DFT results

Compound, Symmetry, Case, Method, Result
Pd₃La₂Sb, P6₃/mmc, -, DFT (r2SCAN), CIE 1976 lightness 78; a* value 0.00; b* value 2; colour coordinate C* (CIELAB) 2
trigonal InNa₃Cl₆(0001) slab, -, 6.2 Å thin film, DFT-PBEsol, valence band maximum below the vacuum level 6.9 eV
Zn₄Y₂LaSi₄, Immm, -, DFT (r2SCAN), 5d orbital population per La atom (occupied states) 2.6; band center ε_5d − EF of occupied La states -2.41 eV; 4f orbital population per La atom (occupied states) 0.2; band center ε_4f − EF of occupied La states -2.06 eV; 4d orbital population per Y atom (occupied states) 2.4; band center ε_4d − EF of occupied Y states -2.48 eV
ordered Hg₀.₅Zn₀.₅Te(112) slab, P4̄m2, terminated by Te over HgZn, r2SCAN+rVV10, displacement of surface tellurium atoms away from the middle of the slab 0.23 Å
Al₃Rh₂La₂, C2/m, -, DFT (r2SCAN), E_f -0.8 eV/atom
MnP-type rhodium germanide(010) slab, -, -, DFT (r2SCAN), surface energy γ 1.6 J/m2
Mo₂BiKO₈, P3̄m1, -, r2SCAN shifted to the HSE06 gap, refractive index extrapolated to infinite wavelength 1.92; ion-clamped dielectric constant 3.69; 589 nm refractive index 1.98; zero-frequency electronic birefringence Δn(0) 0.017; Δn at 589 nm 0.008; Vd 22
O₂SnF₅, C2, -, r2SCAN+rVV10 and HSE06, elastic stiffness constant C11 34.0 GPa; elastic stiffness constant C12 5.4 GPa; elastic stiffness constant C13 17.0 GPa; elastic stiffness constant C22 174 GPa; elastic stiffness constant C23 6.5 GPa; elastic stiffness constant C33 40.5 GPa
Ni₉Mn₂Sc, P4/mmm, -, DFT (r2SCAN), Sc magnetic moment -0.15 μB; Mn magnetic moment 3.56 μB
chromium(II) orthosilicate, Fddd, -, DFT (r2SCAN), calculated VBM–CBM gap 2.4 eV
Ti₃.₇₅Sc₁.₂₅Si₃, P6₃/mcm, statistically disordered mixed crystal, DFT (r2SCAN), E_mix 49.1 meV atom⁻¹; interaction parameter Ω 0.419 eV per shared site; ρ_calc 4.07 g/cm3; excess volume relative to Vegard's law -0.3 %
CoFe₃Y₄B₄, P4̄2m, -, DFT (r2SCAN), atomic volume 16 Å³/atom